Simulation summary

- H3O5LiS [Pna2_1, #33], O vacancy (V(O)), Wyckoff position 4a at (0.01, 0.3, 0.47), chemical potentials most favourable to the defect: r2SCAN with HSE06 band edges (remark: further charges may be stable) formation energy with the Fermi level at midgap 1.94 eV